DFT results

Al2PSb (Pmc21) by DFT-PBEsol → formation energy -0.30 eV/atom
HfSc2As3 (No. 139) by SCAN+rVV10 → formation energy -1.39 eV/atom
TiY3K3S8 (No. 166) by r2SCAN+rVV10 → formation energy -2.03 eV/atom
Ga2Nb3 (No. 127) by DFT-r2SCAN → formation energy -0.45 eV/atom